compound; symmetry; theory; plasmonic figure of merit −ε′/ε″ at 633 nm; solar absorptivity of the opaque material [%]; energy width ΔE of the hyperbolic window [eV]; avg. Im ε_inter for λ from 800 to 2500 nm
Ca3 N4; C2/m; r2SCAN; 1.2; 57; 1.05; 20